Computed values

orthorhombic SrCaF₄ (Pnma) | r2SCAN meta-GGA | total magnetic moment: 0.00 μB/formula unit
Ti2Nb3N5 (P-6m2) | mBEEF (remark: another spin order may be lower) | total magnetic moment: 1.93 μB/formula unit
rhombohedral Sc₃AlO₆ (R3̄) | r2SCANh | total magnetic moment: 0.00 μB/formula unit
trigonal InAlWO₆ (P312) | r2SCAN+rVV10 | total magnetic moment: 0.00 μB/formula unit
hexagonal Sr₃PtI₄ (P6₃/m) | r2SCAN+rVV10 | total magnetic moment: 0.00 μB/formula unit
VBO4 (I-4) | r2SCAN meta-GGA | total magnetic moment: 0.00 μB/formula unit
orthorhombic Ba₂Pb (Pnma) | r2SCAN meta-GGA | total magnetic moment: 0.00 μB/formula unit
orthorhombic LuPb₂ (Cmcm) | r2SCAN meta-GGA | total magnetic moment: 0.00 μB/formula unit
hexagonal FePt₅ (P6̄2m) | DFT (PBEsol) | total magnetic moment: 4.86 μB/formula unit
rhombohedral USn (R3̄m) | DFT (PBEsol) (remark: another spin order may be lower) | total magnetic moment: 2.04 μB/formula unit
Cs2CaPuI6 (Fm-3m) | r2SCAN+U | total magnetic moment: 6.0 μB/formula unit
triclinic NiMn₂VO₆ (P1̄) | r2SCAN+rVV10 | total magnetic moment: 0.00 μB/formula unit
orthorhombic Sc₁₅Ga₅Sn₄ (Cmcm) | r2SCAN meta-GGA | total magnetic moment: 0.00 μB/formula unit
hexagonal La₃MnAlS₇ (P6₃) | r2SCAN meta-GGA | total magnetic moment: 0.00 μB/formula unit
C15 TaCo2 (Fd-3m) | r2SCAN meta-GGA | total magnetic moment: 3.13 μB/formula unit
trigonal K₂BaMnV₂O₈ (P3̄m1) | DD-RSH-CAM | total magnetic moment: 5.00 μB/formula unit
pyrite-type PtAs₂ | r2SCAN+rVV10 | total magnetic moment: 0.00 μB/formula unit
orthorhombic Sc₃Zr₃Ni₂ (Amm2) | BEEF-vdW | total magnetic moment: 0.00 μB/formula unit
Cu6AlSn (Pmm2) | r2SCAN meta-GGA | total magnetic moment: 0.00 μB/formula unit
rhombohedral KCo₄O₈ (R3m) | r2SCAN meta-GGA (remark: the magnetic order is undecided) | total magnetic moment: 1.00 μB/formula unit
tetragonal KPtZn (P4/nmm) | r2SCAN meta-GGA | total magnetic moment: 0.00 μB/formula unit
monoclinic Mg₂Cr₃CoO₈ (C2/m) | r2SCAN meta-GGA (remark: another spin order may be lower) | total magnetic moment: 3.00 μB/formula unit
HgGa2S4 (I-42m) | HSE06+D3 | total magnetic moment: 0.00 μB/formula unit
hexagonal HoScB₄ (P6/mmm) | r2SCAN meta-GGA (remark: 4f moments left out) | total magnetic moment: 0.00 μB/formula unit
AgCuSnTe3 (P21/m) | r2SCAN+rVV10 | total magnetic moment: 0.00 μB/formula unit
monoclinic CsBaNbSe₄ (P2₁) | DFT (PBE) | total magnetic moment: 0.00 μB/formula unit
hexagonal La₂Cu₃As₃ (P6₃22) | r2SCAN meta-GGA | total magnetic moment: 0.00 μB/formula unit
orthorhombic HfCuSi (Pnma) | r2SCAN meta-GGA | total magnetic moment: 0.00 μB/formula unit
cubic Y₁₁Ni₆₀C₆ (Im3̄m) | r2SCAN meta-GGA | total magnetic moment: 10.49 μB/formula unit
tetragonal NbBeGa₂ (I4/mmm) | r2SCAN meta-GGA | total magnetic moment: 0.00 μB/formula unit
trigonal CaMgBiI (P3̄m1) | r2SCAN+rVV10 | total magnetic moment: 0.00 μB/formula unit
double perovskite Ca₂CoOsO₆ | PBE+U | total magnetic moment: 1.0 μB/formula unit